Calculated properties

r2SCAN+rVV10 gives a self-trapped hole in Si2Se3S (Cm) (remark: no self-trapped carrier was found) a stabilisation energy of the self-trapped state of 0.00 eV.
r2SCAN+rVV10 predicts that Mn₂SiTe₄ (P4̄m2) has an E_f of -0.30 eV/atom.
r2SCAN+rVV10 shifted to the HSE06 gap gives GaRhCl₆ (C2) a direct absorption edge (α = 1 μm⁻¹) of 3.64 eV, a calculated absorption onset relative to the band gap of 0.17 eV, a direct absorption edge (α = 10 μm⁻¹) of 3.77 eV, an α at 589 nm (direct transitions only) of 0.00 per μm and an ideal PCE at 0.5 μm absorber thickness (direct transitions only) of 0.8 %.
DFT (r2SCAN) predicts that LaTiSbO6 (P312) has a calculated VBM–CBM gap of 3.47 eV.
DFT (r2SCAN) gives BaSr₂Mg₂ (P4/mbm) a Sr–Mg nearest-neighbor distance of 3.55 Å and a shortest Ba–Ba distance of 3.97 Å.
r2SCAN+rVV10 with HSE06 band edges predicts that a F(S) center in 3R-tungsten disulfide (R3m) (Wyck. 3a, frac. coords. 0 0 0.42, most defect-favoring growth limit) has a defect formation energy ΔHD,q (q = +1, EF = EV) of 1.03 eV, a defect formation energy ΔHD,q (q = 0, EF = EV) of 1.82 eV, a defect formation energy ΔHD,q (q = -1, EF = EV) of 3.07 eV, a defect formation energy ΔHD,q (q = -2, EF = EV) of 5.00 eV and a defect formation energy ΔHD,q (q = -3, EF = EV) of 7.08 eV.
DFT (r2SCAN) gives SrPdCd₂ (Cmcm) a plasma frequency of 4.59 eV, a square root of the mean-square Fermi velocity of 5.88 ×10⁵ m/s, a ρ0λ product of 15.7 ×10⁻¹⁶ Ω m², an ωp,min of 3.53 eV, a largest principal plasma frequency of 5.45 eV and a product of resistivity and electron mean free path along the most favourable axis of 12.2 ×10⁻¹⁶ Ω m².
r2SCAN+rVV10 gives Sr₈PdCu₂ (C2/m) a cohesive energy Ec of 2.63 eV/atom and a crystal density of 3.30 g/cm3.
DFT (r2SCAN) predicts that Ca7Ni4Sn13 (P4/m) has a spectral extent of optical hyperbolicity of 0.00 eV and an interband ε2 averaged over 800–2500 nm of 38.
HSE06 + spin-orbit coupling predicts that Cu2MoO4 (Fd-3m) has an undoped Seebeck coefficient at 900 K in the density-of-states scattering model of -721 uV/K.
HISS gives Ga4Al4Se7S (P3m1) (+4.5% biaxial strain in the (0001) plane) a calculated Eg^dir of 1.272 eV.
r2SCAN+rVV10 gives Y6PTe5 (C2/m) a cell volume per atom of 28.1 A^3/atom.